Calculated properties

[GGA-PBE] Mn5O5(OH)3Br2 [Pm]: mass per unit volume = 3.53 g/cm³, ΔE vs. competing phases = 48 meV/atom, atomization energy per atom = 4.33 eV/atom
[HSE] orthorhombic sodium monophosphide [C222_1, #20]: calculated VBM–CBM gap = 1.72 eV
[GGA-PBEsol] rhombohedral HfSiC2 [R3m, #160], +0.5% biaxial strain in the (0001) plane: elastic constant C11 = 283.1 GPa, elastic constant C12 = 93.02 GPa, elastic constant C13 = 98.40 GPa, elastic constant C33 = 365.8 GPa, elastic constant C44 = -8.73 GPa
[PET-OMAD-S (machine-learned potential)] CuAu-ordered InGaSb2: elastic constant C44 = 29.87 GPa, Voigt-Reuss-Hill Poisson ratio ν_VRH = 0.274, empirically predicted hardness HV = 3.430 GPa, longitudinal acoustic velocity (polycrystalline average) = 3.596 km s⁻¹, polycrystalline shear wave velocity = 2.007 km s⁻¹, elastic-constant Debye temperature TD = 210.6 K